DFT results

r²SCAN+rVV10 gives rhombohedral palladium hydride (Pd3H4) [R-3m, no. 166] a mass density of 8.97 g/cm^3, a decomposition energy (negative if stable) of 46 meV per atom, a cohesive energy per atom of 3.29 eV per atom and a density of states at the Fermi level of 0.18 per eV per atom.

r²SCAN+rVV10 predicts that monoclinic barium bismuth niobium nitride (Ba2BiNbN2) [C2/m, no. 12] (nonmagnetic calculation) has a heat of formation of -1.04 eV per atom.

r2SCAN gives K2BiScTe4 [P2/m] a mass density of 4.99 g/cm^3, a decomposition energy (negative if stable) of 7 meV per atom and a cohesive energy per atom of 3.24 eV per atom.

Experimentally, KCu4S3 (P4/mmm) has a density of 4.565 g/cm³ (tetragonal, X-ray density). r2SCAN predicts that tetragonal potassium copper sulfide (KCu4S3) [P4/mmm, no. 123] has a mass density of 4.68 g/cm^3, a decomposition energy (negative if stable) of 3 meV per atom, a cohesive energy per atom of 3.68 eV per atom and a density of states at the Fermi level of 0.42 per eV per atom.

HSEsol gives cubic potassium sodium sulfide (KNaS) [P-43m, no. 215] an average volume per atom of 27.5 Å3/atom.

WC gives half-Heusler ScNiSb [F-43m] (+1.2% uniaxial strain along [001]) a strain energy Es of 1.361 meV per atom and a σ_uniaxial (tensile > 0) of 2.164 GPa.

r2SCAN predicts that orthorhombic perovskite NbEuO3 has a heat of formation of -3.06 eV per atom.

r2SCAN predicts that monoclinic sodium platinum oxide (Na2PtO3) [C2/m, no. 12] has a heat of formation of -1.33 eV per atom.

PBEsol predicts that Heusler AlCu2Hf has a bulk modulus B0 of 147 GPa.

r2SCAN predicts that tetragonal calcium lanthanum copper oxide (CaLaCuO4) [I4mm, no. 107] has a heat of formation of -2.50 eV per atom.

Experiment gives Cr2S3 (phase not stated) a band gap of 0.9 eV (n-type). HSE06 gives rhombohedral chromium sulfide (Cr2S3) [R-3c, no. 167] a calculated bandgap of 1.48 eV.

r2SCAN predicts that tetragonal intermetallic CaMo2Al4 [I4/mmm, no. 139] has a heat of formation of -0.29 eV per atom.

PBEsol gives a (111) slab of vacancy-ordered double perovskite TiRb2Cl6 [Fm-3m, no. 225] (11.4 Å thick layer) a surface ionization potential (IP) of 6.66 eV.

HSEsol gives tetragonal potassium sodium sulfide (K3NaS2) [P42/mcm, no. 132] a calculated Eg^dir of 3.22 eV, a mass density of 1.87 g/cm^3 and a decomposition energy (negative if stable) of 40 meV per atom.

PBEsol predicts that trigonal mercury magnesium sulfide (HgMg2S3) [P3m1, no. 156] has a θD from elastic constants of 238.9 K.

PBEsol gives orthorhombic potassium sulfide (K2S3) [Cmc21, no. 36] a calculated Eg^dir of 1.30 eV.